Simulation summary

[r2SCAN meta-GGA] Sr3In2Si2 (Immm, orthorhombic): 5s orbital population per In atom (occupied states) = 1.2, indium 5s band centre (filled states only, Fermi level at zero) = -6.16 eV, 5p orbital population per In atom (occupied states) = 2.6, indium 5p band centre (filled states only, Fermi level at zero) = -2.58 eV, 3p orbital population per Si atom (occupied states) = 3.7, silicon 3p band centre (filled states only, Fermi level at zero) = -1.91 eV
[r2SCAN and HSE06] AgMgP2O7 (C2, monoclinic) (remark: signs depend on the cell's orientation): piezoelectric coefficient d14 = -9.1 pC/N, piezoelectric coefficient d16 = 2.6 pC/N, piezoelectric coefficient d21 = -0.9 pC/N, piezoelectric coefficient d22 = -0.7 pC/N, piezoelectric coefficient d23 = 1.3 pC/N, piezoelectric coefficient d25 = 1.6 pC/N
[r2SCAN meta-GGA] LiMnO4 (Cmcm, orthorhombic): average volume of lithium atoms by Bader partitioning = 3.1 Å³, average volume of manganese atoms by Bader partitioning = 7.0 Å³, average volume of oxygen atoms by Bader partitioning = 15.3 Å³
[r2SCAN+rVV10] C6H10CdCl4N2 (P2_1/c, monoclinic): average Bader charge of N = -1.18 e, average Bader charge of H = 0.34 e, average Bader charge of Cd = 1.22 e, average Bader charge of C = 0.10 e, average Bader charge of Cl = -0.70 e
[r2SCAN meta-GGA] V2Mn3Si (Cmmm): real relative permittivity (n² − k²) at 633 nm = 8.2, ε_2 at 633 nm = 22
[r2SCAN meta-GGA] NaGaCr2O8 (C2/m, monoclinic): calculated direct band gap = 2.312 eV
[r2SCAN with HSE06's shift] amorphous Ge19Se55Te26 (remark: a learned potential made the glass): refractive index at 1550 nm = 2.897
[DFT-LDA] ZrSnSi2O8 (I-4, tetragonal), (001) in-plane biaxial strain of +3%: m_e* = 0.48 m₀
[r2SCAN meta-GGA] InTiSe2 (P-6m2): total magnetic moment per atom = 0.23 μ_B/atom
[HSE06 hybrid DFT] Mg2AsI6Br (P-3, trigonal): calculated lowest direct bandgap = 3.32 eV, calculated SOC-corrected band gap = 3.09 eV, mass density = 3.61 g/cm³, E_compound − E_competing phases = 9 meV per atom
[r2SCAN meta-GGA] NaReNiP2 (I-4m2, tetragonal): cell volume per atom = 17.4 Å3/atom
[r2SCAN meta-GGA] AuCu3-type TmTl3: average Tm vibrational frequency ω_av = 69 cm-1, average Tl vibrational frequency ω_av = 64 cm-1
[HSE06 hybrid DFT] C10H18Cl3EuN2O5 (P-1, triclinic): calculated lowest direct bandgap = 2.05 eV
[r2SCAN+rVV10 with HSE06 band edges] ordered Hg0.75Cd0.25S (Pmn2_1, orthorhombic), fluorine-on-sulfur substitution, Wyckoff 2a (0, 0.83, 0.13), at the chemical potential limit that most favors the defect: ΔE_f(q = +1) with the Fermi energy at the VBM = 0.07 eV, ΔE_f(q = 0) with the Fermi energy at the VBM = 0.95 eV, ΔE_f(q = -1) with the Fermi energy at the VBM = 2.28 eV
[r2SCAN and HSE06] Y3RuO7 (C222_1, orthorhombic): largest thickness-shear coupling k² = 0.1 %, maximum effective transverse piezoelectric coefficient e_31,f = 0.20 C m⁻², energy harvesting figure of merit in the optimum orientation = 0.1 GPa
[HSE06 hybrid DFT] BiSnBS4 (P2_1, monoclinic), boron vacancy: (+/−) defect level above the top of the valence band = 0.81 eV, (+/−) defect level below the bottom of the conduction band = 1.24 eV, (−/3−) defect level above the top of the valence band = 1.20 eV, (−/3−) defect level below the bottom of the conduction band = 0.85 eV
[HSE06 hybrid DFT] MnUO4 (Imma, orthorhombic): max abs(m) in Mn atomic spheres = 4.15 Bohr magnetons, max abs(m) in U atomic spheres = 0.14 Bohr magnetons; vs experiment: ordered moment = 4.88 μB (orthorhombic, for Mn, 4.2 K)
[r2SCAN+rVV10] Bi0.2Sb1.8Te3 (R-3m, rhombohedral), random mixed crystal: cell volume per atom = 33.0 Å3/atom
[r2SCAN+rVV10] Tl6TaCl12 (R-3, rhombohedral): total magnetic moment per atom = 0.04 μ_B/atom
[GFN1-xTB (tight binding)] PtS (P4_2/mmc, tetragonal), (001) in-plane biaxial strain of +1.5% (remark: doubtful: it relaxed to a cell whose proportions differ from the given one's by over 8%): lowest zone-center optical phonon frequency (negative if imaginary) = 76.62 cm-1
[r2SCAN+U] Ba2La2MnW2O12 (R-3m, rhombohedral): mass density = 7.49 g/cm³
[r2SCAN meta-GGA] Sc(Se2O6)(SeO3) (Cc, monoclinic): average Bader charge of Sc = 2.21 e, average Bader charge of Se = 2.51 e, average Bader charge of O = -1.08 e
[r2SCAN with HSE06 band edges] SrB2S4 (P21/c), interstitial H, in the growth that favours it most: defect formation energy E^f for a mid-gap Fermi level = 0.78 eV
[r2SCAN meta-GGA] LaRh2Ga2 (P4/nmm): ε_2^inter(3 eV) = 12, ε_2^inter(5 eV) = 5.6